Calculated properties

Task: estimate the r2SCAN result for CdHg2ZnS4 [R3m] (remark: without LO-TO splitting).
Answer: highest optical phonon frequency at Γ 321 cm⁻¹

Q: What does r2SCAN give for Cd 3d in ordered Cd0.25Zn0.75Te [#215] (reference: cadmium, in space group 194)?
A: The binding energy with respect to the top of the valence band is 404.67 eV, the shift in binding energy is -0.53 eV, the initial-state component of the XPS chemical shift is -1.28 eV and the final-state screening contribution to the chemical shift is 0.75 eV.

Task: estimate the r2SCAN result for Ca3Lu4O9 [R3] (remark: signs depend on the cell's orientation).
Answer: linear electrooptic coefficient r11 (electronic only) 0.57 pm/V, linear electrooptic coefficient r33 (electronic only) -0.04 pm/V, linear electrooptic coefficient r51 (electronic only) -0.01 pm/V, linear electrooptic coefficient r22 (electronic only) 0.07 pm/V, linear electrooptic coefficient r13 (electronic only) -0.01 pm/V and linear electrooptic coefficient r41 (electronic only) 0.00 pm/V

Q: What does r2SCAN give for HgInF [#129]?
A: The L* is 73, the color coordinate a* is 1, the CIELAB yellow-blue coordinate b* is -9 and the CIELAB chroma C* is 9.